[r2SCAN meta-GGA] amorphous SiO2/largely crystalline HfO2 with a mixed oxide layer of 75% Sn and 25% Ti (remark: a learned potential made the glass): threshold shift = -0.177 V, added thickness = 2.682 Å, energy per cation from its crystalline oxide = 0.621 eV
[r2SCAN meta-GGA] amorphous SiO2/largely crystalline HfO2 with a mixed oxide layer of 75% B and 25% Nb (remark: a learned potential made the glass): threshold shift = -0.099 V, added thickness = 2.478 Å, energy per cation from its crystalline oxide = 0.117 eV
[r2SCAN meta-GGA] amorphous SiO2/largely crystalline HfO2 with a mixed oxide layer of 50% Ce and 50% Sc (remark: a learned potential made the glass): threshold shift = -0.417 V, added thickness = 2.539 Å, energy per cation from its crystalline oxide = 0.361 eV
[r2SCAN meta-GGA] amorphous SiO2/HfO2 with an oxide layer of 75% Al and 25% Gd (remark: a learned potential made the glass): threshold shift = -0.094 V, added thickness = 2.14 Å, energy per cation from its crystalline oxide = 0.272 eV